InGa₂Sn₃ (Pn3̄m) by r²SCAN -> cell volume V 317.0 Å³, number of atoms in the cell 12
MgZnO₂ (Cm) by SevenNet-0 (machine-learned potential) -> unit-cell volume 98.48 Å³, number of atoms in the cell 8, volume per atom 12.31 Å³
Au₉In₂Sn (P3̄m1) by WC -> cell volume 218.2 Å³, number of formula units Z 1, volume per atom 18.18 Å³
zinc-blende InSb (F-43m) by PBEsol -> cell volume V 274.2 Å³, number of formula units Z 4